DFT results

Formula	Space group	Case	Theory	Remark	Result
NaCl-type TbP	-	electron transport	r²SCAN + SOC	The undoped crystal's own electrons and holes change the coefficient by 10 μV/K or more up to 10²⁰ per cm³ at 300 K, up to 10²⁰ at 600 K and up to 10²¹ at 900 K, and the second set's often at heavier doping and lower temperature too. Those values hang on the overlap, and on giving electrons and holes the same relaxation time. r2SCAN can close a real gap. In the DFT code and without spin-orbit coupling, HSE06 gives these bands no gap	peak relaxation-time-normalized power factor at room temperature 2.2 ×10¹⁰ W/(m K² s); peak relaxation-time-normalized power factor at 600 K 8.4 ×10¹⁰ W/(m K² s); peak relaxation-time-normalized power factor at 900 K 17 ×10¹⁰ W/(m K² s)
Ba4Se3S	R-3m	hole transport	HSE06 + SOC	-	peak τ-scaled power factor σS²/τ at room temperature under the constraint abs(S) ≥ 100 μV K⁻¹ 7.2 ×10¹⁰ W/(m K² s)
SbOF3	P-1	hole transport	r²SCAN + SOC	The holes are so heavy that they may hop rather than move in bands, which the calculation assumes	peak relaxation-time-normalized power factor at room temperature 5.1 ×10¹⁰ W/(m K² s); peak relaxation-time-normalized power factor at 600 K 5.5 ×10¹⁰ W/(m K² s); peak relaxation-time-normalized power factor at 900 K 5.1 ×10¹⁰ W/(m K² s)
C4H12F2Ga2N2O8P2	P-1	electron transport	HSE06 + SOC	-	peak relaxation-time-normalized power factor at room temperature 3.6 ×10¹⁰ W/(m K² s); peak relaxation-time-normalized power factor at 600 K 9.8 ×10¹⁰ W/(m K² s); peak relaxation-time-normalized power factor at 900 K 17 ×10¹⁰ W/(m K² s)
Na5GaGe2	P21/m	electron transport	r²SCAN + SOC	The undoped crystal's own electrons and holes change the coefficient by 10 μV/K or more up to 10¹⁸ per cm³ at 600 K and up to 10¹⁹ at 900 K, and the second set's often at heavier doping and lower temperature too. Those values hang on the gap, and on giving electrons and holes the same relaxation time. r2SCAN usually makes a gap too narrow. HSE06 gives these bands a gap of 0.38 eV	peak τ-scaled power factor σS²/τ at room temperature under the constraint abs(S) ≥ 100 μV K⁻¹ 1.6 ×10¹⁰ W/(m K² s)
MgHg2Cd2Se5	I-4m2	electron transport	r²SCAN + SOC	The undoped crystal's own electrons and holes change the coefficient by 10 μV/K or more up to 10¹⁸ per cm³ at 900 K, and the second set's often at heavier doping and lower temperature too. Those values hang on the gap, and on giving electrons and holes the same relaxation time. r2SCAN usually makes a gap too narrow. HSE06 gives these bands a gap of 0.87 eV	peak relaxation-time-normalized power factor at room temperature 1.0 ×10¹⁰ W/(m K² s); peak relaxation-time-normalized power factor at 600 K 2.8 ×10¹⁰ W/(m K² s); peak relaxation-time-normalized power factor at 900 K 5.0 ×10¹⁰ W/(m K² s)
BaPdF4	I4/mcm	electron transport	r²SCAN + SOC	-	peak relaxation-time-normalized power factor at room temperature 11 ×10¹⁰ W/(m K² s); peak relaxation-time-normalized power factor at 600 K 19 ×10¹⁰ W/(m K² s); peak relaxation-time-normalized power factor at 900 K 19 ×10¹⁰ W/(m K² s)
Sr2Zr7O16	R-3	electron transport	r²SCAN + SOC	-	peak relaxation-time-normalized power factor at room temperature 16 ×10¹⁰ W/(m K² s); peak relaxation-time-normalized power factor at 600 K 25 ×10¹⁰ W/(m K² s); peak relaxation-time-normalized power factor at 900 K 28 ×10¹⁰ W/(m K² s)
α-Bi2Se3	-	hole transport	HSE06 + SOC	-	peak relaxation-time-normalized power factor at room temperature 17 ×10¹⁰ W/(m K² s); peak relaxation-time-normalized power factor at 600 K 38 ×10¹⁰ W/(m K² s); peak relaxation-time-normalized power factor at 900 K 67 ×10¹⁰ W/(m K² s)
NbO2	C2/m	hole transport	HSE06 + SOC	-	peak relaxation-time-normalized power factor at room temperature 10 ×10¹⁰ W/(m K² s); peak relaxation-time-normalized power factor at 600 K 17 ×10¹⁰ W/(m K² s); peak relaxation-time-normalized power factor at 900 K 15 ×10¹⁰ W/(m K² s)
Bi3NbO7	P-1	holes	HSE06 + SOC	-	peak relaxation-time-normalized power factor at room temperature 14 ×10¹⁰ W/(m K² s); peak relaxation-time-normalized power factor at 600 K 25 ×10¹⁰ W/(m K² s); peak relaxation-time-normalized power factor at 900 K 28 ×10¹⁰ W/(m K² s)
CuAl3P2Se2	P-4m2	electron transport	r²SCAN + SOC	The undoped crystal's own electrons and holes change the coefficient by 10 μV/K or more up to 10¹⁸ per cm³ at 900 K, and the second set's often at heavier doping and lower temperature too. Those values hang on the gap, and on giving electrons and holes the same relaxation time. r2SCAN usually makes a gap too narrow. HSE06 gives these bands a gap of 1.87 eV	peak relaxation-time-normalized power factor at room temperature 7.3 ×10¹⁰ W/(m K² s); peak relaxation-time-normalized power factor at 600 K 21 ×10¹⁰ W/(m K² s); peak relaxation-time-normalized power factor at 900 K 37 ×10¹⁰ W/(m K² s)
CuNb13O33	C2/m	electron transport	HSE06 + SOC	-	peak relaxation-time-normalized power factor at room temperature 5.2 ×10¹⁰ W/(m K² s); peak relaxation-time-normalized power factor at 600 K 7.5 ×10¹⁰ W/(m K² s); peak relaxation-time-normalized power factor at 900 K 9.7 ×10¹⁰ W/(m K² s)
BaAgP	P63/mmc	electron transport	HSE06 + SOC	-	peak τ-scaled power factor σS²/τ at room temperature under the constraint abs(S) ≥ 100 μV K⁻¹ 11 ×10¹⁰ W/(m K² s)
hexagonal Ge2Sb2Te5	P-3m1	electrons	r²SCAN + SOC	The undoped crystal's own electrons and holes change the coefficient by 10 μV/K or more up to 10¹⁹ per cm³ at 300 K, up to 10²⁰ at 600 K and up to 10²¹ at 900 K, and the second set's often at heavier doping and lower temperature too. Those values, of which some even have their sign reversed, hang on the gap, and on giving electrons and holes the same relaxation time. r2SCAN usually makes a gap too narrow. HSE06 gives these bands a gap of 0.09 eV	peak relaxation-time-normalized power factor at room temperature 26 ×10¹⁰ W/(m K² s); peak relaxation-time-normalized power factor at 600 K 37 ×10¹⁰ W/(m K² s); peak relaxation-time-normalized power factor at 900 K 44 ×10¹⁰ W/(m K² s)
BiI3	P-31m	electron transport	r²SCAN + SOC	-	peak relaxation-time-normalized power factor at room temperature 2.4 ×10¹⁰ W/(m K² s); peak relaxation-time-normalized power factor at 600 K 6.5 ×10¹⁰ W/(m K² s); peak relaxation-time-normalized power factor at 900 K 12 ×10¹⁰ W/(m K² s)